monoclinic Li₄Ca₂MgSi₂N₆ in #12, electron transport | r2SCAN + SOC | highest power factor over relaxation time (300 K) 12 ×10¹⁰ W/(m K² s) | highest power factor over relaxation time (600 K) 34 ×10¹⁰ W/(m K² s) | highest power factor over relaxation time (900 K) 56 ×10¹⁰ W/(m K² s)
monoclinic Sr₅Ga₆O₁₄ in #14, electron transport | HSE06 + SOC | highest power factor over relaxation time (300 K) 2.5 ×10¹⁰ W/(m K² s) | highest power factor over relaxation time (600 K) 7.0 ×10¹⁰ W/(m K² s) | highest power factor over relaxation time (900 K) 13 ×10¹⁰ W/(m K² s)